Simulation summary

DFT (r2SCAN) predicts that In₆Sc₅ (Immm) has a mean net atomic charge of Sc from Bader analysis of 1.34 e and a mean net atomic charge of In from Bader analysis of -1.11 e.

MACE-MPA-0 (machine-learned potential) predicts that Sc₄Sb₃S (Cmmm) has an atomic volume of 23.7 Å^3/atom.

PBE0 gives Ba₇Ca₈NiO₃₂ (P1) an atomic volume of 14.7 Å^3/atom.

hybrid DFT (HSE06) predicts that Ta₂GeC (R3m) has a lowest Γ-point phonon frequency excluding acoustic modes (imaginary reported as negative) of 156.0 cm^-1.

DFT (r2SCAN) predicts that CaMg2Au4Zn (R-3m) has an elastic modulus c11 of 130 GPa, an elastic modulus c12 of 57.3 GPa, an elastic modulus c13 of 52.2 GPa, an elastic modulus c33 of 63.8 GPa, an elastic modulus c44 of 17.0 GPa and an elastic modulus c14 of -13.6 GPa.

r2SCAN+rVV10 gives InCsI₄ (P2₁/c) a formation energy relative to the convex hull of 0.0 meV/atom, an atomization energy per atom of 2.60 eV atom⁻¹, a crystal density of 4.56 g cm⁻³ and a formation energy with SOC of -1.047 eV atom⁻¹.

DFT (r2SCAN) predicts that MgNiPt2 (I4/mmm) has a local magnetic moment on Ni of 1.06 μ_B and a local magnetic moment on Pt of 0.19 μ_B.

r2SCAN with HSE06 band edges gives Co on Zn's site in LiNbO3-type ZnTiO3 (R3c) (in the growth that favours it most) (remark: further charges may be stable) a formation energy (charge +3, Fermi level at VBM) of -4.00 eV, a formation energy (charge +2, Fermi level at VBM) of -3.31 eV, a formation energy (charge +1, Fermi level at VBM) of -2.18 eV and a formation energy (charge -1, Fermi level at VBM) of 3.48 eV.

DD-RSH-CAM predicts that the point defect Ag_{Cd} in cadmium carbodiimide (R3̄m) (remark: further charges may be stable) has an E(0/1-) - E_VBM of 1.15 eV and an E_CBM - E(0/1-) of 3.42 eV.

HSE06 with spin–orbit coupling predicts that hole carriers in Y₂BaS₄ (Pnma) has a (PF/τ)_max (300 K) of 4.8 ×10¹⁰ W/(m K² s), a (PF/τ)_max (600 K) of 13 ×10¹⁰ W/(m K² s) and a (PF/τ)_max (900 K) of 21 ×10¹⁰ W/(m K² s).

DFT (r2SCAN) gives RhCoNb (Cmcm) (remark: metallic, and in good metals electrons carry most of the heat) a bulk-to-shear modulus ratio of 2.57, a vl of 5.61 km/s, a vt of 2.84 km/s, an average sound velocity of 3.18 km/s, a θD of 394 K and a minimum lattice thermal conductivity of 1.1 W/m-K.

optPBE-vdW gives the point defect As_{S} in Al₂SSe₂ (I4₁md) (on 1 of 6 sublattice sites) a substitution energy of 2.41 eV.

DFT (r2SCAN) predicts that Pd6Sn2Sb (P-62m) has a reflectivity (450 nm) of 53 %, a reflectivity (550 nm) of 59 %, a reflectivity (633 nm) of 60 % and a reflectivity (650 nm) of 60 %.

DFT (r2SCAN) gives Mn₂YbGe₂ (I4/mmm) (remark: not the ground state; 4f levels left out) a calculated band-gap energy of 0.00 eV.

r2SCAN+rVV10 predicts that the (001) surface of Mn₃Cs₂Te₄ (Ibam) (outermost layer a half layer of Cs, subsurface 2 Te) has a vertical relaxation of surface cesium (negative towards the centre of the slab) of -0.42 Å.

DFT (r2SCAN) gives Pd dopant on the interfacial Ti site of the TiSi(010)/Si(110) contact (impurity sheet density 1.59×10¹⁴ cm⁻²) (remark: another sort of site lies lower; a nearly equal site gives another shift; the contact is strongly strained; an idealized interface; this method failed its lab check) a dopant energy at the interface relative to that in bulk TiSi of -0.75 eV.

r2SCAN with spin–orbit coupling gives conduction-band electrons in Cd₃HgTe₄ (P4̄3m) (remark: The undoped crystal's own electrons and holes change the coefficient by 10 μV/K or more up to 10¹⁸ per cm³ at 900 K, and the second set's often at heavier doping and lower temperature too. Those values hang on the gap, and on giving electrons and holes the same relaxation time. r2SCAN usually makes a gap too narrow. HSE06 gives these bands a gap of 0.82 eV) a (PF/τ)_max (300 K) of 0.91 ×10¹⁰ W/(m K² s), a (PF/τ)_max (600 K) of 3.5 ×10¹⁰ W/(m K² s) and a (PF/τ)_max (900 K) of 7.9 ×10¹⁰ W/(m K² s).

DFT (r2SCAN) predicts that Rh₂ZrHfSb₂ (R3m) (at 600 kelvin) has an ω at 50% κph accumulation of 73 cm^-1 and an ω at 90% κph accumulation of 138 cm^-1.

DFT (PBEsol) predicts that In₂WSbO₈ (Cmmm) has a lowest Γ-point phonon frequency excluding acoustic modes (imaginary reported as negative) of 92.49 cm^-1.

DFT (r2SCAN) predicts that BeHgS₂ (Pna2₁) (at 300 kelvin) has an ω at 50% κph accumulation of 30 cm^-1 and an ω at 90% κph accumulation of 189 cm^-1.

r2SCAN+rVV10 predicts that c-BN(110)/cubic RuAl(110) (remark: an idealized interface; this method failed its lab check) has a clamped-ion inverse interface capacitance of -1.7 m²/F and a clamped-ion equivalent oxide thickness change ΔEOT of -0.6 Å.

DFT (r2SCAN) predicts that RbKI₂BrCl (P1) (remark: doubtful) has a harmonic average of the effective mass of holes over crystal directions of 2.228 m0.

r2SCAN with HSE06 band edges predicts that La on Sr's site in Sr2ZnMoO6 (I4/m) (in the growth that favours it most) (remark: further charges may be stable) has a formation energy (charge +1, Fermi level at VBM) of -2.96 eV and a formation energy (charge 0, Fermi level at VBM) of 0.06 eV.

rVV10 predicts that Ga3AlPN3 (Pm) has a density of states N(E) averaged over approximately EF ± 0.4 eV of 0.041 states/eV per atom.